Calculated properties

r2SCAN run on Ca2Sn3Al in Cm finished: cell volume = 322.3 Å³, number of atoms in the cell = 12, volume per atom = 26.85 Å³
r2SCAN run on NaRhIn2 in Cmcm finished: cell volume (Z = 4) = 343.8 Å³
SevenNet-0+D3(BJ) (machine-learned potential) run on AlNbO4 in F-43m finished: cell volume = 582.9 Å³, number of formula units Z = 4
r2SCAN run on TiSiC2 in R3m finished: cell volume (hexagonal axes) = 140.7 Å³, number of atoms in the cell = 12, volume per atom = 11.72 Å³
GFN1-xTB (tight binding) run on SnSi5Ge6 in P-4m2 finished: cell volume (12 atoms) = 286.1 Å³
r2SCAN run on cubic Na2WO4 finished: cell volume = 751.0 Å³, number of formula units Z = 8
LDA run on rutile-type ZnF2 finished: cell volume (6 atoms) = 66.61 Å³
PBEsol run on B2 TiRu in Pm-3m finished: cell volume (Z = 1) = 28.22 Å³
r2SCAN+D3 run on α-KNO3 in Pnma finished: cell volume = 302.6 Å³, number of atoms in the cell = 20
HSE06 run on PdNb2O6 in C2/m finished: cell volume (18 atoms) = 227.1 Å³, volume per atom = 12.62 Å³
TPSS run on SrAu2Sn2 in I4/mmm finished: cell volume (10 atoms) = 255.5 Å³, volume per atom = 25.55 Å³
HISS run on Hg3ZnSe3Te in Pm finished: cell volume = 228.7 Å³, number of atoms in the cell = 8
r2SCAN run on ZrO2 in P42/nmc finished: cell volume (Z = 2) = 67.80 Å³, volume per atom = 11.30 Å³
r2SCAN run on Gd3(BO3)2(OH)3 in Cc finished: cell volume = 675.2 Å³, number of atoms in the cell = 68
PET-OMat-S (machine-learned potential) run on CdTaN2 in P4/mmm finished: cell volume (4 atoms) = 47.66 Å³
r2SCAN run on Ba2Pt5P in I4mm finished: cell volume (Z = 2) = 357.3 Å³, volume per atom = 22.33 Å³
r2SCAN run on Pd3US4 in Pm-3n finished: cell volume = 298.9 Å³, number of formula units Z = 2, volume per atom = 18.68 Å³
mBEEF run on BaFCl in P4/nmm finished: cell volume (Z = 2) = 145.1 Å³, volume per atom = 24.18 Å³
MEAM (force field) run on bcc Fe finished: cell volume = 23.48 Å³, number of atoms in the cell = 2
r2SCAN run on ZnYSn2 in P4/mmm finished: cell volume = 92.88 Å³, number of formula units Z = 1
PBEsol run on Ni5AuZn6 in Pmmm finished: cell volume = 145.4 Å³, number of atoms in the cell = 12
r2SCAN run on HfV2O7 in C2/c finished: cell volume = 674.0 Å³, number of formula units Z = 4
MACE-MPA-0 (machine-learned potential) run on SrFe2P2 in I4/mmm finished: cell volume (Z = 2) = 164.8 Å³
PBE run on Sr2MnWO6 in P2_1/c finished: cell volume = 262.4 Å³, number of atoms in the cell = 20, volume per atom = 13.12 Å³